- monoclinic hafnium tin sulfide Hf₃SnS₈ (P2/m, No. 10), ultrathin sheet, 2 ML: rVV10 surface EA 5.90 eV
- rhombohedral rubidium lead chromium oxide Rb₂PbCr₂O₈(011̄2) surface (R3̄m, No. 166), Rb termination above O and O, from the bulk band edges: DFT (r2SCAN) surface EA 2.60 eV
- Ag2PdO2 (Immm), (011) surface, ending in Ag over O, from the bulk band edges: hybrid DFT (HSE06) surface EA 4.94 eV
- BaCr10S16 (P-1), (010) surface, ending in 2 S over BaCr2, from the bulk band edges: hybrid DFT (HSE06) surface EA 4.66 eV
- monoclinic F₂O₉Pb₂Ti₄(101̄) surface (C2/m, No. 12), Pb termination above O, from the bulk band edges: hybrid DFT (HSE06) surface EA 2.77 eV
- Rh2O3(III)-type indium(III) oxide(010) surface, O termination above O and O, from the bulk band edges: DFT (r2SCAN) surface EA 5.61 eV; vs measured: In2O3 (Ia-3): surface electron affinity = 4.5 eV